First-principles data

## MoVC<sub>2</sub> (P6<sub>3</sub>/mmc, no. 194)
GGA-PBE results
unit cell volume: 154.4 Å³
number of formula units Z: 4

## Sc<sub>2</sub>LaN<sub>3</sub> (P-3, no. 147)
r²SCAN results
unit-cell volume: 1016 Å³
number of atoms in the cell: 72

## Pb2ZrRuO6 (Fm-3m)
MACE-MPA-0 (machine-learned potential) results
conventional cell volume: 550.1 Å³
number of atoms in the cell: 40

## Ru<sub>4</sub>GeSi<sub>3</sub> (R3, no. 146)
MACE-MPA-0 (machine-learned potential) results
cell volume V (hexagonal axes): 325.3 Å³
number of formula units Z: 3
volume per atom: 13.55 Å³

## HfRu2IrO8 (C2/m)
PET-OMat-S (machine-learned potential) results
conventional cell volume: 271.6 Å³
number of formula units Z: 2
volume per atom: 11.32 Å³

## AlScSrSe<sub>4</sub> (P4/nbm, no. 125)
GGA-PBEsol results
unit cell volume: 383.9 Å³
number of formula units Z: 2
volume per atom: 27.42 Å³

## PdPtNi2GeTi (P4mm)
r²SCAN results
volume of the unit cell (6 atoms): 83.74 Å³

## Sn<sub>2</sub>BO<sub>3</sub>Br (P321, no. 150)
PET-OMAD-S (machine-learned potential) results
cell volume (Z = 1): 132.7 Å³

## C<sub>14</sub>H<sub>10</sub>O<sub>4</sub>S<sub>2</sub> (C2/c, no. 15)
r2SCAN+rVV10 results
cell volume V (Z = 4): 1236 Å³
volume per atom: 10.30 Å³

## RhOs<sub>3</sub>La<sub>2</sub> (P6<sub>3</sub>/mmc, no. 194)
LDA results
unit cell volume: 220.2 Å³
number of formula units Z: 2
volume per atom: 18.35 Å³

## Ag<sub>4</sub>ScMg (F-43m, no. 216)
r2SCAN-L results
unit cell volume: 468.2 Å³
number of atoms in the cell: 24

## Cu<sub>3</sub>AsTe<sub>4</sub> (Pm, no. 6)
r²SCAN results
cell volume V: 213.5 Å³
number of atoms in the cell: 8

## cuprite-type Ag<sub>2</sub>O
PET-OMat-S (machine-learned potential) results
conventional cell volume (6 atoms): 111.4 Å³
volume per atom: 18.56 Å³

## Cs2AgF4 (Cmce)
GGA-PBEsol results
cell volume V (28 atoms): 579.9 Å³

## Al<sub>3</sub>Y<sub>9</sub>SO<sub>2</sub> (P-3m1, no. 164)
PET-OMat-S (machine-learned potential) results
unit-cell volume: 344.7 Å³
number of formula units Z: 1

## Ra2NdPtO6 (Fm-3m)
r²SCAN results
unit cell volume (40 atoms): 636.4 Å³